DFT results

Zr3Pd4P3 (space group Pnma) was studied in r2SCAN, where its elastic constant (C44) equals 92.0 GPa, its elastic constant (C55) equals 71.0 GPa and its elastic constant (C66) equals 94.5 GPa.
Within r2SCAN, Y4CoSn8 (space group Pmm2) is found to have an elastic constant (C11) of 133 GPa, an elastic constant (C12) of 47.0 GPa, an elastic constant (C13) of 39.7 GPa, an elastic constant (C22) of 121 GPa, an elastic constant (C23) of 45.5 GPa and an elastic constant (C33) of 88.1 GPa.
YPd (space group Pnma) was studied in r2SCAN, where its elastic constant (C44) equals 38.1 GPa, its elastic constant (C55) equals 27.5 GPa and its elastic constant (C66) equals 34.7 GPa.
Fe2Pd5 (space group C2/c) was studied in r2SCAN, where its elastic constant (C46) equals -16.5 GPa.
Within r2SCAN, Na2CuSi4O10 (space group P-1) is found to have an elastic constant (C24) of 5.0 GPa, an elastic constant (C25) of 5.4 GPa, an elastic constant (C26) of -8.4 GPa, an elastic constant (C34) of 5.6 GPa, an elastic constant (C35) of 15.9 GPa and an elastic constant (C36) of -3.9 GPa.
BiMg2ZrO6 (space group R3) was studied in r2SCAN and HSE06, where its elastic constant (C15) equals -3.1 GPa.
Within r2SCAN, NbMn2P12 (space group C2/c) is found to have an elastic constant (C46) of 11.4 GPa.
1M-K3Co(CN)6 was studied in r2SCAN, where its elastic constant (C11) equals 24.0 GPa, its elastic constant (C12) equals 15.9 GPa, its elastic constant (C13) equals 12.7 GPa, its elastic constant (C22) equals 30.7 GPa, its elastic constant (C23) equals 13.1 GPa and its elastic constant (C33) equals 38.9 GPa.
Ni5Al (space group C2/m) was studied in r2SCAN, where its elastic constant (C11) equals 326 GPa, its elastic constant (C12) equals 178 GPa, its elastic constant (C13) equals 111 GPa, its elastic constant (C22) equals 278 GPa, its elastic constant (C23) equals 162 GPa and its elastic constant (C33) equals 334 GPa.
Within r2SCAN, Y4Mg3 (space group I4/mmm) is found to have an elastic constant (C11) of 69.5 GPa, an elastic constant (C12) of 17.8 GPa, an elastic constant (C13) of 38.3 GPa, an elastic constant (C33) of 47.4 GPa, an elastic constant (C44) of 45.0 GPa and an elastic constant (C66) of 28.8 GPa.
Within r2SCAN, Gd11Y5O24 (space group C2) is found to have an elastic constant (C44) of 69.0 GPa, an elastic constant (C55) of 50.8 GPa, an elastic constant (C66) of 67.7 GPa, an elastic constant (C15) of 0.1 GPa, an elastic constant (C25) of 0.0 GPa and an elastic constant (C35) of 0.0 GPa.
BaSrCu2P2 (space group P-3m1) was studied in r2SCAN, where its elastic constant (C11) equals 140 GPa, its elastic constant (C12) equals 29.7 GPa, its elastic constant (C13) equals 41.4 GPa, its elastic constant (C33) equals 107 GPa, its elastic constant (C44) equals 41.9 GPa and its elastic constant (C14) equals 3.8 GPa.